[GFN1-xTB (tight binding)] Ag9Pt [Pmmm]: conventional cell volume (Z = 1) = 187.2 Å³
[SevenNet-l3i5 (machine-learned potential)] BaIn2 [Imma]: conventional cell volume = 405.8 Å³, number of formula units Z = 4, volume per atom = 33.82 Å³
[RPBE] K2TaNbO6 [R3m]: conventional cell volume (hexagonal axes) = 408.9 Å³, number of formula units Z = 3, volume per atom = 13.63 Å³
[r²SCAN] NaCu3TiS4 [P-43m]: conventional cell volume (Z = 1) = 177.0 Å³, volume per atom = 19.66 Å³
[r²SCAN] Ba3HfTiSnO9 [P3m1]: conventional cell volume = 206.6 Å³, number of atoms in the cell = 15
[r2SCAN+U] Li2Mn3F12 [R-3]: conventional cell volume (hexagonal axes, Z = 3) = 549.8 Å³
[GFN1-xTB (tight binding)] Pd: conventional cell volume (4 atoms) = 63.31 Å³
[LDA] ZrS2 [Pbca]: conventional cell volume = 451.7 Å³, number of atoms in the cell = 24
[r²SCAN] IrAsSe [Pbca]: conventional cell volume = 435.1 Å³, number of formula units Z = 8
[PBEsol] Sr2ThO4 [Pbam]: conventional cell volume = 233.1 Å³, number of formula units Z = 2
[WC] LaIr2B2C [I4/mmm]: conventional cell volume = 155.5 Å³, number of atoms in the cell = 12
[HSE06] Ag4SnGe3P4H12I8Br4 [P1]: conventional cell volume = 1027 Å³, number of formula units Z = 1